Calculated properties

At the r²SCAN+rVV10 level, Sc4P3 [R-3m] shows a magnetic moment of 0.00 μB per formula unit.

At the PBEsol+U level, MgAgAs-type ErPtSb (remark: other calculations of this phase find no net moment) shows a magnetic moment of 3.01 μB per formula unit.

At the r²SCAN level, SrAgBi [P63/mmc] shows a magnetic moment of 0.00 μB per formula unit.

According to r²SCAN, RbPtTe [P63/mmc] has a magnetic moment of 0.00 μB per formula unit.

At the r²SCAN+U level, NaNiMoF6 [P321] shows a magnetic moment of 1.00 μB per formula unit.

At the r²SCAN+rVV10 level, Tm6WO12 [R-3] (remark: 4f moments left out) shows a magnetic moment of 0.00 μB per formula unit.

According to r²SCAN+rVV10, chalcopyrite LiGaTe2 [I-42d] has a magnetic moment of 0.00 μB per formula unit.

According to AM05, FeSbO4 [I41md] has a magnetic moment of 0.00 μB per formula unit.